HSE06 run on NbKN₂ in No. 122 finished: calculated min. direct gap = 3.29 eV
HSE06@PBE run on InAlP2 in P3m1, -0.8% biaxial strain in the (0001) plane finished: calculated band gap = 2.10 eV [experiment: Al0.5In0.5P (alloy, F-43m): smallest direct gap = 2.61 eV (film, 6e+17 carriers per cm³, p-type cladding layer in laser structure, photoreflectance)]
r2SCAN+D4 run on GaTeCl in Pnnm finished: volumetric mass density = 4.44 g/cm³ [experiment: GaTeCl (phase not stated): density = 4.17 g/cm³]
r2SCAN run on Fe₃ZnCaNa₃O₈ in No. 81 (remark: the magnetic order is undecided) finished: largest atom-resolved magnetic moment = 3.58 Bohr magnetons, net magnetization = 0.27 T, energy of the lowest non-ferromagnetic order relative to the ferromagnetic state = -260 meV per magnetic atom
MEAM (force field) run on moissanite-6H (carborundum), biaxially strained by +1.6% in the (11-20) plane finished: E(ε) − E(0) = 7.818 meV per atom, mean in-plane stress σ∥ (positive = tensile) = 7.444 GPa
PBEsol run on La₂ON in No. 166 finished: lowest principal resistivity ρ_min at 300 K (phonon scattering only) = 16.54 μΩ·cm, ratio of the resistivity along the least conductive direction to that along the most conductive = 1.02, phonon contribution to the electrical resistivity at 77 K (Ziman formula) = 1.58 μΩ·cm, relative temperature coefficient of the electron-phonon resistivity, d(ln ρ)/dT, at 300 K = 0.41 % per K, Drude relaxation time at 300 K = 10.5 fs, DFT-PBEsol intraband plasma frequency = 5.28 eV
r2SCAN+rVV10 run on TlLuSe2 in P-3m1 finished: formation energy = -1.51 eV/atom
PBE run on KTl2Bi in Fm-3m finished: net magnetic moment μ = 0.00 μB/atom
PBE run on WTaC2 in Imm2 finished: average volume per atom = 11.0 Å³ per atom
DD-r2SCANH with spin-orbit coupling run on Zn2SiO4 in R-3 finished: calculated band gap = 6.74 eV [experiment: band gap = 5.4 eV (willemite)]
r2SCAN run on CuIr in No. 123 finished: formation energy = 0.27 eV/atom
PBE run on UIr2Ge2 in P4/nmm finished: net magnetic moment μ = 0.00 μB/atom
PET-MAD-S 1.6 (machine-learned potential) run on VTi₂CN₂ in No. 139 finished: lowest Γ-point phonon frequency excluding acoustic modes (imaginary reported as negative) = 174.4 cm-1
r2SCAN run on ZrMgN₂ in No. 166 finished: dimensionless Fröhlich parameter α (electrons) = 0.95, Eb of the large electron polaron = 76.1 meV, mean longitudinal optical phonon energy ħω_LO = 79 meV, clamped-ion dielectric constant ε∞ for polaron modeling = 7.69, static dielectric constant ε0 in the Fröhlich polaron model = 49.2
HSE06 run on ordered Mg₀.₅Cd₀.₅S in No. 166 finished: net magnetic moment μ = 0.00 μB/atom
r2SCAN run on IrRh₃Ba₂ in No. 166 finished: largest atom-resolved magnetic moment = 0.38 Bohr magnetons, net magnetization = 0.10 T, abs(P(EF)) = 24 %, energy of the lowest non-ferromagnetic order relative to the ferromagnetic state = 5.4 meV per magnetic atom
r2SCAN run on InHo₇ in No. 225 finished: volumetric mass density = 8.81 g/cm³, density of states at the Fermi level = 0.56 per eV per atom
r2SCAN run on InCdMg₆ in No. 187 finished: DOS within ~0.4 eV of EF = 0.356 states/eV per atom, mixing energy relative to Mg₃Cd and Mg₃In in the P63/mmc structure = 4.638 meV per atom
r2SCAN+rVV10 run on Cd₂Ba₃Sb₂Te₂ in No. 164 finished: volumetric mass density = 5.64 g/cm³, signed distance to the hull of all other phases (positive above) = 38 meV per atom, atomisation energy per atom = 3.50 eV/atom
r2SCAN run on GaPdNa in No. 62 finished: net magnetic moment μ = 0.00 μB/atom
r2SCAN run on Co5Au in P4/nmm finished: volumetric mass density = 11.23 g/cm³, signed distance to the hull of all other phases (positive above) = 55 meV per atom, atomisation energy per atom = 4.46 eV/atom, density of states at the Fermi level = 0.84 per eV per atom
r2SCAN+rVV10 run on SnGd₂Se₂I₄ in No. 164 finished: largest atom-resolved magnetic moment = 6.99 Bohr magnetons, net magnetization = 0.00 T, energy of the lowest non-ferromagnetic order relative to the ferromagnetic state = -1 meV per magnetic atom
r2SCAN+U+rVV10 run on CrKPO₄ in No. 43 finished: largest atom-resolved magnetic moment = 3.11 Bohr magnetons, net magnetization = 0.00 T, energy of the lowest non-ferromagnetic order relative to the ferromagnetic state = -1 meV per magnetic atom
PBE+D3(BJ) run on Sn₂TiSSe₅ in No. 156, V(S)×, 36 atoms/cell finished: average outward displacement of the defect's nearest neighbors = 0.008 angstrom, largest host-atom relaxation distance = 0.689 angstrom